- Pd$_4$PtCu$_5$ intermetallic in P4/mmm, #123: DFT-r2SCAN real dielectric function ε$_1$(633 nm) -8.3, ε″(633 nm) 21
- calcium iridium phosphide (CaIr$_3$P$_2$) in C2/m, #12: DFT-r2SCAN real dielectric function ε$_1$(633 nm) 7.9, ε″(633 nm) 19
- strontium calcium rhodium antimonide (Sr$_2$CaRh$_4$Sb$_3$) in P$\bar{4}$m2, #115: DFT-r2SCAN real dielectric function ε$_1$(633 nm) 0.68, ε″(633 nm) 15
- TiTaMn4 in F-43m: DFT-r2SCAN real dielectric function ε$_1$(633 nm) 4.0, ε″(633 nm) 31
- hafnium aluminum silicide (Hf$_4$AlSi$_4$) in C2/m, #12: DFT-r2SCAN real dielectric function ε$_1$(633 nm) 2.5, ε″(633 nm) 20
- Y6Ni2In in Immm: DFT-r2SCAN real dielectric function ε$_1$(633 nm) -5.1, ε″(633 nm) 17
- strontium zirconium selenide (SrZr$_4$Se$_8$) in R$\bar{3}$m, #166: r2SCAN+rVV10 real dielectric function ε$_1$(633 nm) 9.3, ε″(633 nm) 5.3
- WCoRuIr in Pmmm: DFT-r2SCAN real dielectric function ε$_1$(633 nm) -3.4, ε″(633 nm) 55